First-principles data

Task: estimate the WC result for TiV3C2 in P3m1 (on the lattice of TiTa3C2).
Answer: electronic density of states near the Fermi level (within about 0.2 eV) 1.112 states/eV per atom, spin polarization near EF -4.84 % and largest atomic spin magnetic moment 0.287 μ_B

Q: What does r2SCAN+D4 give for ZnSrO2 in R-3m, no. 166 (biaxially strained by +2% in the (10-10) plane)?
A: The softest optical mode frequency at q = 0 (negative if unstable) is 115.8 cm⁻¹, the mean high-frequency relative permittivity is 3.195 and the static refractive index n(0) averaged over directions is 1.787.

Task: estimate the DFT (r2SCAN) result for La2PdO4 in P4/ncc.
Answer: mean force-constant self-term for La 181 N/m, mean force-constant self-term for Pd 300 N/m and mean force-constant self-term for O 144 N/m

Q: What does DFT (r2SCAN) give for MnRhIr2 in I-4m2?
A: The largest sphere-integrated spin magnetic moment is 3.62 μ_B.

Q: What does DFT (r2SCAN) give for MgCN2 in R-3m, no. 166?
A: The average LO phonon energy is 71 meV.

Task: estimate the r2SCAN+rVV10 result for GeTaF7 in P21/m, no. 11.
Answer: abs(CQ) for Ta 2555 MHz and max. NQR freq. (Ta) 524 MHz

Q: What does DFT (r2SCAN) give for GaNi6W in P4/mmm, no. 123?
A: The calculated Eg (with SOC) is 0.00 eV.

Task: estimate the DFT (r2SCAN) result for RhCdIO6 in P-31c, no. 163.
Answer: energy above the convex hull 6 meV atom⁻¹, cohesive energy (E_coh) 3.53 eV/atom, density 6.52 g cm⁻³ and spin-orbit-corrected formation energy per atom -0.760 eV/atom

Q: What does a calculation of effective masses (r2SCAN on HSE06's structure, without spin-orbit coupling) give for Li2CdPO3N in Pmn21?
A: The abs(Ec↑ − Ec↓) is 0.00 eV, the interband spacing to the next-higher band at the electron band edge is 1.66 eV, the smallest separation ΔE_min to the next band for near-edge hole states is 0.00 eV, the smallest principal effective mass of holes is 4.13 m₀, the hole effective mass in the heaviest direction is 21.5 m₀ and the absolute VBM offset between spin channels is 0.00 eV.

Q: What does DFT (r2SCAN) give for a (100)-oriented Cu9Ag surface in C2/m, no. 12 (4.0 Å thick)?
A: The average nearest-neighbour interatomic distance is 2.448 angstrom, the distance between the top and bottom atomic planes of the slab is 3.045 angstrom and the shortest nearest-neighbor distance is 2.407 angstrom.

Q: What does DFT (r2SCAN) give for SnCu2Te3 in Imm2, no. 44?
A: The average volume per atom is 28.7 Å3/atom.

Task: estimate the r2SCAN+U+rVV10 result for Mn2Cs3Br7 in I4/mmm, no. 139.
Answer: principal component of the electric field gradient at the manganese site -1.01 ×10²¹ V/m², manganese electric field gradient (EFG) asymmetry parameter 0.00, abs(CQ) for Mn 8.09 MHz and max. NQR freq. (Mn) 2.43 MHz

Task: estimate the r2SCAN with spin–orbit coupling result for holes in Na2CdSnS4 in I-4.
Answer: (S²σ/τ)_max at T = 300 K 8.1 ×10¹⁰ W/(m K² s), (S²σ/τ)_max at T = 600 K 15 ×10¹⁰ W/(m K² s) and (S²σ/τ)_max at T = 900 K 19 ×10¹⁰ W/(m K² s)

Task: estimate the r2SCAN+rVV10 result for InAuLa2Se5 in Cmc21, no. 36.
Answer: electron effective mass m* 0.31 m₀

Task: estimate the r2SCAN shifted to the HSE06 gap result for PuMgNa2S4 in P2/m, no. 10.
Answer: n(0) 2.31, electronic contribution to the dielectric constant 5.35, n(589 nm) 2.56, birefringence in the long-wavelength limit 0.257, double refraction for 589 nm light 0.354 and direct absorption onset at α = 1 μm⁻¹ 2.01 eV

Task: estimate the r2SCAN+U+rVV10 result for CrOCl in Pmmn, no. 59.
Answer: net magnetic moment μ 1.00 μB/atom

Task: estimate the DFT (r2SCAN) result for EuIn4 in C2/m.
Answer: interband ε2 at 0.5 eV 76, interband ε2 at 0.75 eV 56, interband ε2 at 1 eV 51, interband ε2 at 1.25 eV 38, interband ε2 at 1.5 eV 33 and interband ε2 at 2 eV 31

Task: estimate the r2SCAN+rVV10 result for Ag2LiAsSe4 in I-4, no. 82.
Answer: band center ε_4p − E_VBM of occupied Se states -2.63 eV

Task: estimate the DFT (r2SCAN) result for Co2Zr2Mg in P4/mbm, no. 127.
Answer: interband ε2 at 0.5 eV 62, interband ε2 at 0.75 eV 48, interband ε2 at 1 eV 39, interband ε2 at 1.25 eV 32, interband ε2 at 1.5 eV 26 and interband ε2 at 2 eV 24

Task: estimate the r2SCAN+rVV10 result for C19H12F4I2O2S in P-1, no. 2.
Answer: average volume per atom 12.1 Å3/atom

Q: What does HSE06 with spin–orbit coupling give for hole transport in orthorhombic VBiO4?
A: The (S²σ/τ)_max at T = 300 K is 22 ×10¹⁰ W/(m K² s), the (S²σ/τ)_max at T = 600 K is 44 ×10¹⁰ W/(m K² s) and the (S²σ/τ)_max at T = 900 K is 57 ×10¹⁰ W/(m K² s).

Task: estimate the r2SCAN+rVV10 result for a (101)-oriented BiSr2F2 surface in I4/mmm, no. 139.
Answer: surface energy per unit area 0.62 J/m2

Task: estimate the r2SCAN+rVV10 result for BN(0001) (P63/mmc) covered by FeBO3(0001) (R-3c).
Answer: interface separation energy 0.288 J/m2, shortest interatomic distance across the interface 2.90 angstrom and interface dipole 0.338 eV

Q: What does r2SCAN+rVV10 give for C10H14B2CdCl4N2O4 in P-1, no. 2?
A: The calculated minimum direct energy gap is 2.76 eV.

Q: What does DFT (r2SCAN) give for Pt4BaAs6 in C2/c, no. 15 (T = 600 K)?
A: The phonon frequency below which 50% of the heat is carried is 43 cm⁻¹ and the phonon frequency below which 90% of the heat is carried is 94 cm⁻¹.

Q: What does r2SCAN+rVV10 give for PdRuBr6 in C2/m?
A: The energy above the convex hull is 16 meV atom⁻¹, the cohesive energy (E_coh) is 2.87 eV/atom and the density is 5.24 g cm⁻³.

Task: estimate the r2SCAN+U result for MnMg6SrO8 in P4/mmm, no. 123.
Answer: average volume per atom 10.9 Å3/atom

Task: estimate the r2SCAN+rVV10 result for Nb4CuSe8 in C2/m, no. 12.
Answer: unscreened intraband plasma energy 2.10 eV, unscreened plasma energy (minimum over polarisation directions) 0.89 eV, energy of the lowest plasmon mode 20.77 eV, absorptance averaged over the solar spectrum in the opaque limit 65 %, visible transmittance T_vis at a film thickness of 10 nm 38 % and spectral extent of optical hyperbolicity 0.00 eV

Task: estimate the hybrid DFT (HSE06) result for In2MnZnBr6 in P1, no. 1.
Answer: magnitude of the largest Mn magnetic moment within atomic spheres 4.38 μ_B

Q: What does hybrid DFT (HSE06) give for Cu2SO3 in P21/c, no. 14 (biaxially strained by -0.8% in the (010) plane)?
A: The calculated lowest direct band-gap energy E_dir is 3.364 eV and the median energy of optical excitations is 8.389 eV.

Q: What does r2SCAN+rVV10 give for Sn2SeS in Pmn21, no. 31?
A: The energy above the convex hull is 5 meV atom⁻¹, the cohesive energy (E_coh) is 3.67 eV/atom, the density is 5.59 g cm⁻³ and the spin-orbit-corrected formation energy per atom is -0.486 eV/atom.

Task: estimate the r2SCAN+rVV10 with HSE06 band edges result for N on Te's site in Zn3BeTe4 in P-43m.
Answer: (−/0) acceptor level above the valence band 0.10 eV and (−/0) acceptor level below the conduction band 2.68 eV